Simulation summary

At the r²SCAN+rVV10 level, P4/mmm FePt(001) on P-6m2 NbN(10-12) shows a work of separation (WoS) of 4.53 J/m2, a shortest distance across the interface of 2.57 Å and a junction contact potential of 1.10 eV.
At the r²SCAN level, the Cr₃Si/Si(110) metal-semiconductor junction, with segregated Zn shows an interfacial energy per unit area (γ_int) of 1.60 J/m2.
At the r²SCAN+rVV10 level, Ca1 Ga2 Te4 (I-4) shows a CBM effective mass of 0.46 m0.
According to B3PW91, Ba1 Bi2 Na4 (R-3m) has an average volume per atom of 33.6 Å³/atom.